Simulation summary

The point defect Gd_Na in orthorhombic NaTa₃O₈ [Ibam] (at the allowed chemical potentials that minimize its formation energy) was studied in r2SCAN with HSE06 band edges (remark: further charges may be stable), where its formation energy (charge +2, Fermi level at VBM) equals -7.41 eV and its formation energy (charge +1, Fermi level at VBM) equals -3.22 eV.
Cd on Zn's site in Mg2CdZnSe4 [I-42m] (in the growth that favours it most) was studied in r2SCAN+rVV10 with HSE06 band edges, where its formation energy (charge +2, Fermi level at VBM) equals 0.72 eV and its formation energy (charge 0, Fermi level at VBM) equals 0.02 eV.
Within r2SCAN with HSE06 band edges, the point defect S_Zn in cubic ordered ZnSe₀.₇₅S₀.₂₅ [P4̄3m] (at the allowed chemical potentials that minimize its formation energy) is found to have a formation energy (charge +2, Fermi level at VBM) of 1.90 eV, a formation energy (charge +1, Fermi level at VBM) of 1.93 eV, a formation energy (charge 0, Fermi level at VBM) of 2.39 eV, a formation energy (charge -1, Fermi level at VBM) of 4.09 eV and a formation energy (charge -2, Fermi level at VBM) of 5.80 eV.
The point defect Ta_Hf in CdI2-type HfS₂ (at the allowed chemical potentials that minimize its formation energy) was studied in r2SCAN+rVV10 with HSE06 band edges, where its formation energy (charge +1, Fermi level at VBM) equals -0.65 eV, its formation energy (charge 0, Fermi level at VBM) equals 0.54 eV and its formation energy (charge -1, Fermi level at VBM) equals 2.51 eV.
Within r2SCAN with HSE06 band edges, interstitial In in cubic ZnIn2S4 [Fd-3m] (in the growth that favours it most) (remark: further charges may be stable) is found to have a formation energy (charge +3, Fermi level at VBM) of -2.39 eV, a formation energy (charge +2, Fermi level at VBM) of -1.00 eV, a formation energy (charge +1, Fermi level at VBM) of 0.55 eV, a formation energy (charge 0, Fermi level at VBM) of 2.87 eV and a formation energy (charge -1, Fermi level at VBM) of 5.10 eV.
The point defect V_Te in orthorhombic ZrGeTe₄ [Cmc2₁] (4a (0, 0.48, 0.47), allowed μ_i giving the lowest defect ΔH_f) was studied in r2SCAN+rVV10 with HSE06 band edges (remark: further charges may be stable), where its formation energy (charge 0, Fermi level at VBM) equals 0.48 eV.
Within r2SCAN with HSE06 band edges, the point defect Oᵢ in monoclinic LaTaO₄ (at the allowed chemical potentials that minimize its formation energy) (remark: further charges may be stable) is found to have a formation energy (charge +4, Fermi level at VBM) of -1.28 eV, a formation energy (charge +3, Fermi level at VBM) of -0.34 eV, a formation energy (charge +2, Fermi level at VBM) of 0.27 eV, a formation energy (charge +1, Fermi level at VBM) of 1.17 eV, a formation energy (charge 0, Fermi level at VBM) of 2.10 eV and a formation energy (charge -1, Fermi level at VBM) of 4.66 eV.
Within r2SCAN with HSE06 band edges, interstitial Li in 4H-SiC [P63mc] (in the growth that favours it most) is found to have a formation energy (charge +1, Fermi level at VBM) of -0.14 eV and a formation energy (charge 0, Fermi level at VBM) of 2.96 eV.
Within r2SCAN with HSE06 band edges, the point defect Cr_Zr in trigonal Cs₂ZrF₆ [P3̄m1] (at the allowed chemical potentials that minimize its formation energy) is found to have a formation energy (charge +1, Fermi level at VBM) of -2.44 eV, a formation energy (charge -1, Fermi level at VBM) of 4.87 eV and a formation energy (charge -2, Fermi level at VBM) of 13.93 eV.
The point defect V_In in cubic MgZrIrIn [F4̄3m] (at the allowed chemical potentials that minimize its formation energy) was studied in r2SCAN with HSE06 band edges, where its formation energy (charge 0, Fermi level at VBM) equals 1.93 eV, its formation energy (charge -1, Fermi level at VBM) equals 1.94 eV, its formation energy (charge -2, Fermi level at VBM) equals 1.97 eV and its formation energy (charge -3, Fermi level at VBM) equals 2.04 eV.
Within r2SCAN with HSE06 band edges, the point defect Zn_Ge in orthorhombic ZnGeN₂ (assuming phase equilibrium with the bulk decomposition products) is found to have a formation energy (charge -1, Fermi level at VBM) of 4.85 eV and a formation energy (charge -2, Fermi level at VBM) of 6.57 eV.
Within r2SCAN+rVV10 with HSE06 band edges, N on Se's site in Cu3Ga3Te4Se2 [C2] (site 4c at 0.16 0.75 0.66, in the growth that favours it most) is found to have a formation energy (charge 0, Fermi level at VBM) of 2.41 eV and a formation energy (charge -1, Fermi level at VBM) of 2.44 eV.
Within r2SCAN with HSE06 band edges, the point defect V_Nb in monoclinic Sr₂NbN₃ [C2/c] (at the allowed chemical potentials that minimize its formation energy) is found to have a formation energy (charge +3, Fermi level at VBM) of -0.20 eV, a formation energy (charge +2, Fermi level at VBM) of 1.03 eV, a formation energy (charge +1, Fermi level at VBM) of 1.71 eV, a formation energy (charge 0, Fermi level at VBM) of 3.37 eV, a formation energy (charge -1, Fermi level at VBM) of 5.77 eV and a formation energy (charge -2, Fermi level at VBM) of 8.32 eV.
Within r2SCAN+rVV10 with HSE06 band edges, Nb on Mo's site in 3R-MoTe2 [R3m] (in the growth that favours it most) is found to have a formation energy (charge 0, Fermi level at VBM) of 0.33 eV and a formation energy (charge -1, Fermi level at VBM) of 0.41 eV.
Within r2SCAN+rVV10 with HSE06 band edges, F on S's site in Cd3Se2S [Cc] (in the growth that favours it most) is found to have a formation energy (charge +1, Fermi level at VBM) of -0.24 eV, a formation energy (charge 0, Fermi level at VBM) of 1.43 eV and a formation energy (charge -1, Fermi level at VBM) of 3.20 eV.
Within r2SCAN+rVV10 with HSE06 band edges, the point defect O_S in monoclinic NbS₄ [C2/c] (Wyckoff position 8f (0.23, 0.31, 0.76), at the chemical potential limit most favorable to the defect) (remark: further charges may be stable) is found to have a formation energy (charge 0, Fermi level at VBM) of 1.60 eV.
Within r2SCAN with HSE06 band edges, Co substituting for Er in KErO₂ [R3̄m] (defect formation energy minimized over growth conditions) (remark: further charges may be stable) is found to have a formation energy (charge +3, Fermi level at VBM) of -0.62 eV, a formation energy (charge +2, Fermi level at VBM) of -0.54 eV, a formation energy (charge +1, Fermi level at VBM) of 0.26 eV, a formation energy (charge 0, Fermi level at VBM) of 1.59 eV, a formation energy (charge -1, Fermi level at VBM) of 3.88 eV and a formation energy (charge -2, Fermi level at VBM) of 8.42 eV.
Within r2SCAN with HSE06 band edges, the point defect V_Dy in tetragonal DyPS₄ [I4₁/acd] (8a (0, 0.25, 0.38), allowed μ_i giving the lowest defect ΔH_f) (remark: further charges may be stable) is found to have a formation energy (charge +1, Fermi level at VBM) of 0.89 eV, a formation energy (charge 0, Fermi level at VBM) of 2.45 eV, a formation energy (charge -1, Fermi level at VBM) of 3.25 eV, a formation energy (charge -2, Fermi level at VBM) of 4.73 eV and a formation energy (charge -3, Fermi level at VBM) of 6.26 eV.
Within r2SCAN with HSE06 band edges, the point defect V_N in hexagonal MgCN₂ [P6₃/mmc] (at the allowed chemical potentials that minimize its formation energy) is found to have a formation energy (charge +1, Fermi level at VBM) of -1.04 eV, a formation energy (charge 0, Fermi level at VBM) of 2.92 eV, a formation energy (charge -1, Fermi level at VBM) of 7.38 eV, a formation energy (charge -2, Fermi level at VBM) of 12.02 eV and a formation energy (charge -3, Fermi level at VBM) of 17.28 eV.
Within r2SCAN with HSE06 band edges, the point defect Cl_Se in pyrite-type RuSe₂ (at the allowed chemical potentials that minimize its formation energy) is found to have a formation energy (charge +1, Fermi level at VBM) of -0.06 eV, a formation energy (charge 0, Fermi level at VBM) of 1.12 eV and a formation energy (charge -1, Fermi level at VBM) of 3.02 eV.
Within r2SCAN+rVV10 with HSE06 band edges, the point defect Cd_Cs in CsNiCl3-type CsCdBr₃ (at the allowed chemical potentials that minimize its formation energy) is found to have a formation energy (charge +1, Fermi level at VBM) of -0.67 eV, a formation energy (charge 0, Fermi level at VBM) of 1.65 eV and a formation energy (charge -1, Fermi level at VBM) of 4.20 eV.
Within r2SCAN with HSE06 band edges, the point defect Ge_Mg in monoclinic Mg₂Ge₃O₈ [C2/m] (at the allowed chemical potentials that minimize its formation energy) (remark: further charges may be stable) is found to have a formation energy (charge +2, Fermi level at VBM) of -5.15 eV, a formation energy (charge +1, Fermi level at VBM) of -1.40 eV and a formation energy (charge 0, Fermi level at VBM) of 2.02 eV.
The point defect V_K in monoclinic K₆Si₂O₇ [P2₁/c] (Wyckoff site 4e at 0.47, 0.15, 0.09, growth conditions giving the lowest defect formation energy) was studied in r2SCAN with HSE06 band edges (remark: further charges may be stable), where its formation energy (charge 0, Fermi level at VBM) equals 0.93 eV and its formation energy (charge -1, Fermi level at VBM) equals 2.50 eV.
F on O's site in Ba3Al4O9 [P-1] (site 2i at 0.04 0.79 0.37, in the growth that favours it most) was studied in r2SCAN with HSE06 band edges (remark: further charges may be stable), where its formation energy (charge +1, Fermi level at VBM) equals -3.37 eV and its formation energy (charge -1, Fermi level at VBM) equals 6.83 eV.
Within r2SCAN+rVV10 with HSE06 band edges, the point defect N_Se in orthorhombic Ba₂BiInSe₅ [Cmc2₁] (4a (0, 0.04, 0.63), allowed μ_i giving the lowest defect ΔH_f) (remark: further charges may be stable) is found to have a formation energy (charge 0, Fermi level at VBM) of 3.83 eV and a formation energy (charge -1, Fermi level at VBM) of 4.15 eV.
Within r2SCAN with HSE06 band edges, the point defect N_O in rock-salt CdO (at the allowed chemical potentials that minimize its formation energy) is found to have a formation energy (charge 0, Fermi level at VBM) of 3.20 eV and a formation energy (charge -1, Fermi level at VBM) of 4.53 eV.
Within r2SCAN with HSE06 band edges, the point defect Oᵢ in β-Si₃N₄ (at the allowed chemical potentials that minimize its formation energy) is found to have a formation energy (charge +2, Fermi level at VBM) of 5.51 eV, a formation energy (charge +1, Fermi level at VBM) of 5.38 eV, a formation energy (charge -1, Fermi level at VBM) of 7.99 eV and a formation energy (charge -2, Fermi level at VBM) of 10.57 eV.
The point defect C_O in monoclinic ZrMo₂O₈ [C2/m] (8j site at (0.11, 0.24, 0.82), most favorable growth conditions for the defect) was studied in r2SCAN+rVV10 with HSE06 band edges, where its formation energy (charge +4, Fermi level at VBM) equals -5.41 eV, its formation energy (charge +3, Fermi level at VBM) equals -1.97 eV, its formation energy (charge +1, Fermi level at VBM) equals 2.90 eV and its formation energy (charge 0, Fermi level at VBM) equals 5.77 eV.
The point defect Oᵢ in rhombohedral Bi₃InO₆ [R3̄] (at the allowed chemical potentials that minimize its formation energy) was studied in r2SCAN with HSE06 band edges (remark: further charges may be stable), where its formation energy (charge 0, Fermi level at VBM) equals 1.74 eV and its formation energy (charge -2, Fermi level at VBM) equals 3.83 eV.
Within r2SCAN with HSE06 band edges, the point defect V_Ag in chalcopyrite AgGaS₂ [I4̄2d] (at the allowed chemical potentials that minimize its formation energy) is found to have a formation energy (charge +1, Fermi level at VBM) of 1.34 eV, a formation energy (charge 0, Fermi level at VBM) of 1.01 eV and a formation energy (charge -1, Fermi level at VBM) of 1.12 eV.
The point defect Oᵢ in monoclinic K₂(OH)Br [P2₁/m] (at the allowed chemical potentials that minimize its formation energy) was studied in r2SCAN with HSE06 band edges, where its formation energy (charge +1, Fermi level at VBM) equals 1.04 eV, its formation energy (charge 0, Fermi level at VBM) equals 1.89 eV, its formation energy (charge -1, Fermi level at VBM) equals 5.63 eV and its formation energy (charge -2, Fermi level at VBM) equals 10.15 eV.
The point defect Mg_Ga in monoclinic Ga₄SiO₈ [C2/m] (most favourable growth environment for this defect, position 4i, (x, y, z) = (0.24, 0, 0.64)) was studied in r2SCAN with HSE06 band edges (remark: further charges may be stable), where its formation energy (charge 0, Fermi level at VBM) equals 1.59 eV and its formation energy (charge -1, Fermi level at VBM) equals 2.90 eV.